Simulation summary

| Formula | Symmetry | Functional | Remark | Result |
|---|---|---|---|---|
| AuInTe4 | C2/m | GGA-PBEsol | - | unit cell volume (12 atoms) 330.2 Å³ |
| aragonite CaCO3 | Pnma | r2SCAN+rVV10 | - | cell volume 220.4 Å³; number of atoms in the cell 20 |
| Al$_{3}$InAs$_{4}$ | P-43m | PBE+D3 | - | cell volume V 198.2 Å³; number of formula units Z 1; volume per atom 24.78 Å³ |
| PtAgRu4 | P4/mmm | GGA-PBE | - | unit cell volume 110.3 Å³; number of atoms in the cell 6; volume per atom 18.38 Å³ |
| BaLaAl$_{2}$Ge$_{2}$ | P-3m1 | r²SCAN | - | conventional cell volume (Z = 1) 155.6 Å³ |
| RbK4AuSb2 | R-3m, #166 | HSE | - | unit cell volume (hexagonal axes, Z = 3) 911.7 Å³ |
| cubic antiperovskite Sr3SiO | Pm-3m | r2SCAN+rVV10 | - | cell volume 126.1 Å³; number of atoms in the cell 5 |
| GeSi2 | P3m1 | GFN1-xTB (tight binding) | - | unit-cell volume 272.9 Å³; number of formula units Z 4 |
| Cd$_{3}$PbSe$_{4}$ | Amm2 | AM05 | - | unit cell volume (Z = 2) 502.0 Å³; volume per atom 31.37 Å³ |
| SrZnSi | P-6m2 | r²SCAN | - | volume of the unit cell 71.85 Å³; number of atoms in the cell 3; volume per atom 23.95 Å³ |
| CdMnP | P4/nmm | LDA | doubtful | volume of the conventional unit cell 86.35 Å³; number of formula units Z 2 |
| HfMoN$_{2}$ | P-6m2 | r²SCAN | - | unit cell volume (Z = 1) 43.11 Å³ |
| Y$_{2}$Si$_{3}$O$_{3}$N$_{4}$ | P2$_{1}$ | r²SCAN | - | cell volume 283.9 Å³; number of formula units Z 2 |
| PbLuAuSe$_{3}$ | P-1 | rev-vdW-DF2 | - | unit-cell volume (Z = 2) 309.2 Å³ |
| Li$_{2}$Ba$_{2}$Se$_{3}$ | R-3m | r2SCAN+rVV10 | - | unit-cell volume (hexagonal axes, Z = 3) 600.2 Å³; volume per atom 28.58 Å³ |
| CoNiGa$_{2}$Ge$_{2}$ | P-4m2 | HSE | - | unit cell volume 85.25 Å³; number of formula units Z 1 |
| ScAlO$_{3}$ | C2/m | GGA-PBE | - | volume of the unit cell 230.8 Å³; number of formula units Z 4 |
| Hg5S4Se | R3m | Stillinger-Weber (force field) | - | cell volume V (hexagonal axes) 770.7 Å³; number of atoms in the cell 30 |
| Y$_{5}$Ru$_{4}$C$_{8}$I$_{2}$ | C2/m | GGA-PBE | - | unit cell volume (38 atoms) 684.4 Å³ |
| CuPd2PAs | Pmm2 | PET-OMAD-S (machine-learned potential) | - | volume of the conventional unit cell 85.26 Å³; number of atoms in the cell 5; volume per atom 17.05 Å³ |
| Zr$_{2}$RuHg | P4/mmm | PET-MAD-S 1.6 (machine-learned potential) | - | unit cell volume (Z = 1) 78.23 Å³ |
| NaSb$_{3}$O$_{4}$Br$_{2}$ | Amm2 | PBEsol+D3(BJ) | - | unit cell volume (Z = 2) 338.9 Å³ |
| Ba8SrCa3N4Bi4 | I4/mmm | GAM | - | cell volume V 1338 Å³; number of atoms in the cell 40; volume per atom 33.46 Å³ |
| CsCl-type LaZn | Pm-3m | GGA-PBE | - | conventional cell volume (2 atoms) 53.23 Å³; volume per atom 26.62 Å³ |